Ba2Sr2In2N (No. 141)
functional: r2SCAN+rVV10
unit cell volume (Z = 4): 882.0 Å³